Computed values

r2SCAN+rVV10 predicts that Ba2Ag4Sb3As [P-4m2] has a ΔE_hull of 23 meV per atom, an E_coh of 3.42 eV/atom, a DOS at the Fermi level of 0.37 per eV per atom, an unrenormalised electronic heat capacity coefficient of 8.7 mJ/(mol K²), a crystal density of 7.35 g/cm3 and a formation energy per atom including spin-orbit coupling of -0.567 eV/atom.

r²SCAN predicts that ZrTiFe4 [P-3m1] has a ΔE_hull of 12 meV per atom, an E_coh of 5.04 eV/atom, a DOS at the Fermi level of 0.54 per eV per atom, an unrenormalised electronic heat capacity coefficient of 7.68 mJ/(mol K²) and a crystal density of 7.09 g/cm3.

r²SCAN predicts that Pt2AuGa4 [C2/m] has a ΔE_hull of 17 meV per atom, an E_coh of 4.26 eV/atom, a DOS at the Fermi level of 0.34 per eV per atom, an unrenormalised electronic heat capacity coefficient of 5.67 mJ/(mol K²), a crystal density of 11.65 g/cm3 and a formation energy per atom including spin-orbit coupling of -0.520 eV/atom.

r²SCAN gives Y3Pd12Ga [P4/mmm] a ΔE_hull of 17 meV per atom, an E_coh of 4.80 eV/atom, a DOS at the Fermi level of 0.57 per eV per atom, an unrenormalised electronic heat capacity coefficient of 21.6 mJ/(mol K²) and a crystal density of 10.11 g/cm3.

r²SCAN predicts that V3PdCu [I4mm] has a ΔE_hull of 0.0 meV per atom, an E_coh of 4.53 eV/atom, a DOS at the Fermi level of 0.84 per eV per atom, an unrenormalised electronic heat capacity coefficient of 9.85 mJ/(mol K²) and a crystal density of 7.99 g/cm3.

r2SCAN+U gives Ca4Mn3TiO10 [P1] a ΔE_hull of 94 meV per atom, a DOS at the Fermi level of 0.05 per eV per atom, an unrenormalised electronic heat capacity coefficient of 2.0 mJ/(mol K²) and a crystal density of 3.80 g/cm3.

r²SCAN gives CaY2Au [Cmcm] a ΔE_hull of 87 meV per atom, an E_coh of 3.88 eV/atom, a DOS at the Fermi level of 0.79 per eV per atom, an unrenormalised electronic heat capacity coefficient of 7.40 mJ/(mol K²), a crystal density of 5.73 g/cm3 and a formation energy per atom including spin-orbit coupling of -0.468 eV/atom.

r²SCAN gives La6Co2Ag [Immm] a ΔE_hull of 27 meV per atom, an E_coh of 4.07 eV/atom, a DOS at the Fermi level of 0.79 per eV per atom, an unrenormalised electronic heat capacity coefficient of 16.74 mJ/(mol K²) and a crystal density of 6.87 g/cm3.

r²SCAN predicts that Ca3GaO [Pm-3m] has a ΔE_hull of 14 meV per atom, an E_coh of 3.90 eV/atom, a DOS at the Fermi level of 0.31 per eV per atom, an unrenormalised electronic heat capacity coefficient of 3.65 mJ/(mol K²) and a crystal density of 3.15 g/cm3.

r²SCAN predicts that MgPd3Pt6 [P21/m] has a ΔE_hull of 41 meV per atom, an E_coh of 5.06 eV/atom, a DOS at the Fermi level of 1.18 per eV per atom, an unrenormalised electronic heat capacity coefficient of 27.8 mJ/(mol K²), a crystal density of 16.61 g/cm3 and a formation energy per atom including spin-orbit coupling of -0.238 eV/atom.

r²SCAN predicts that Ca5Cu [Pmma] has a ΔE_hull of 49 meV per atom, an E_coh of 2.38 eV/atom, a DOS at the Fermi level of 0.80 per eV per atom, an unrenormalised electronic heat capacity coefficient of 11.34 mJ/(mol K²) and a crystal density of 2.02 g/cm3.

r²SCAN predicts that Fe2AlB2 [P4/mbm] has a ΔE_hull of 23 meV per atom, an E_coh of 5.36 eV/atom, a DOS at the Fermi level of 0.10 per eV per atom, an unrenormalised electronic heat capacity coefficient of 1.20 mJ/(mol K²) and a crystal density of 6.05 g/cm3.

r²SCAN gives Y6BSe3S2 [C2/m] a ΔE_hull of 0.0 meV per atom, an E_coh of 5.64 eV/atom, a DOS at the Fermi level of 0.35 per eV per atom, an unrenormalised electronic heat capacity coefficient of 10.0 mJ/(mol K²) and a crystal density of 5.22 g/cm3.

r²SCAN gives CaZn11Si [C2/m] a ΔE_hull of 102 meV per atom, an E_coh of 1.86 eV/atom, a DOS at the Fermi level of 0.21 per eV per atom, an unrenormalised electronic heat capacity coefficient of 6.5 mJ/(mol K²) and a crystal density of 6.53 g/cm3.

r²SCAN gives Fe2Si [Pnma] a ΔE_hull of 52 meV per atom, an E_coh of 4.85 eV/atom, a DOS at the Fermi level of 0.50 per eV per atom, an unrenormalised electronic heat capacity coefficient of 3.51 mJ/(mol K²) and a crystal density of 6.78 g/cm3. As measured, Fe2Si (phase not stated) has a density of 7 g/cm³.

r2SCAN+rVV10 predicts that MnPdTe4 [C2/m] has a ΔE_hull of 24 meV per atom, an E_coh of 3.34 eV/atom, a DOS at the Fermi level of 0.39 per eV per atom, an unrenormalised electronic heat capacity coefficient of 5.58 mJ/(mol K²), a crystal density of 7.33 g/cm3 and a formation energy per atom including spin-orbit coupling of -0.354 eV/atom.